Simulation summary

crystal	space group	method	result
Zn4Al	I4/m	r2SCAN	mean Bader basin volume (Zn) 15.3 Å³; mean Bader basin volume (Al) 12.7 Å³
chromium niobium oxide CrNbO4	Pbcn	r2SCAN+U	mean Bader basin volume (Cr) 7.8 Å³; mean Bader basin volume (Nb) 9.0 Å³; mean Bader basin volume (O) 11.9 Å³
Cu2Cr3SnS8	R-3m	r2SCAN	mean Bader basin volume (Cu) 13.8 Å³; mean Bader basin volume (Cr) 9.6 Å³; mean Bader basin volume (Sn) 14.1 Å³; mean Bader basin volume (S) 22.6 Å³
SbP5	P21/m	r2SCAN	mean Bader basin volume (Sb) 25.3 Å³; mean Bader basin volume (P) 20.8 Å³
scandium hafnium niobium carbide ScHfNb2C4	R3m	r2SCAN	mean Bader basin volume (Sc) 9.0 Å³; mean Bader basin volume (Hf) 10.9 Å³; mean Bader basin volume (Nb) 11.0 Å³; mean Bader basin volume (C) 13.2 Å³
francium ytterbium manganese selenide FrYbMnSe3	Cmcm	r2SCAN+rVV10	mean Bader basin volume (Fr) 42.1 Å³; mean Bader basin volume (Yb) 15.4 Å³; mean Bader basin volume (Mn) 14.1 Å³; mean Bader basin volume (Se) 37.5 Å³
IrPd3Ga4 intermetallic	R3	r2SCAN	mean Bader basin volume (Ir) 19.5 Å³; mean Bader basin volume (Pd) 16.6 Å³; mean Bader basin volume (Ga) 11.9 Å³
BaAu4In intermetallic	C2/m	r2SCAN	mean Bader basin volume (Ba) 25.5 Å³; mean Bader basin volume (Au) 24.5 Å³; mean Bader basin volume (In) 20.1 Å³
YPd4Al3 intermetallic	R-3m	r2SCAN	mean Bader basin volume (Y) 15.6 Å³; mean Bader basin volume (Pd) 23.9 Å³; mean Bader basin volume (Al) 7.4 Å³
LaSn2Bi3	Pmc21	r2SCAN+rVV10	mean Bader basin volume (La) 24.1 Å³; mean Bader basin volume (Sn) 29.7 Å³; mean Bader basin volume (Bi) 37.1 Å³
Hf2PtAl3 intermetallic	R-3m	r2SCAN	mean Bader basin volume (Hf) 16.1 Å³; mean Bader basin volume (Pt) 30.6 Å³; mean Bader basin volume (Al) 12.7 Å³
barium gold oxide Ba5Au2O2	C2/m	r2SCAN+rVV10	mean Bader basin volume (Ba) 30.0 Å³; mean Bader basin volume (Au) 46.3 Å³; mean Bader basin volume (O) 17.7 Å³